Simulation summary

In$_{15}$Ir$_{32}$SiB$_{32}$ (No. 12); r2SCAN; conventional cell volume (Z = 2): 2006 Å³
Cs8Mo3AsO16 (P-1); r2SCAN+U; unit-cell volume (Z = 2): 1297 Å³